Simulation summary

r2SCAN+rVV10 run on NaLi2BiBr6 (R3, no. 146) finished: ΔHf = -1.37 eV/atom
r2SCAN+U run on Ag4CuF7 (P-1, no. 2) finished: ΔHf = -1.38 eV/atom
DFT (r2SCAN) run on HoMg2 (P63/mmc) finished: ΔHf = -0.09 eV/atom
PBE+U run on Ag4V2O7 (Pbca, no. 61) (remark: it relaxed far from the starting structure) finished: ΔHf = -1.41 eV/atom
r2SCAN+rVV10 run on SeIBr (Cm, no. 8) finished: ΔHf = -0.04 eV/atom
PET-OMat-S (machine-learned potential) run on ordered Hf0.5Ti0.5Ag2Al (P-6m2, no. 187) finished: ΔHf = -0.04 eV/atom
DFT (r2SCAN) run on MgB2S4 (P2_1/c, no. 14) finished: ΔHf = -0.78 eV/atom
DFT (r2SCAN) run on YNi4Cu (Cmmm, no. 65) finished: ΔHf = -0.26 eV/atom
hybrid DFT (HSE06) run on ordered Mo0.75W0.25S3 (P1, no. 1) (remark: doubtful: it relaxed to a cell whose proportions differ from the given one's by over 8%) finished: ΔHf = -0.39 eV/atom
BEEF-vdW run on AlB2-type TiB2 finished: ΔHf = -1.06 eV/atom; vs experiment: formation enthalpy = -72 kcal/mol (298 K)
MACE-MPA-0 (machine-learned potential) run on Pt3Cd2Cu (P-3m1) finished: ΔHf = -0.16 eV/atom
DFT (r2SCAN) run on BaPdZnSn2 (I-4m2, no. 119) finished: ΔHf = -0.59 eV/atom
MACE-MPA-0+D3(BJ) (machine-learned potential) run on Al2GeO5 (Cmcm, no. 63) finished: ΔHf = -2.71 eV/atom
DFT (r2SCAN) run on Ir2CoGa (P4/mmm) finished: ΔHf = -0.15 eV/atom
DFT (LDA) run on BeAg2SiTe4 (I-42m) (remark: doubtful: it includes the strain energy of another functional's geometry) finished: ΔHf = -0.03 eV/atom
revPBE run on BaHo2CuO5 (Pnma, no. 62) finished: ΔHf = -2.55 eV/atom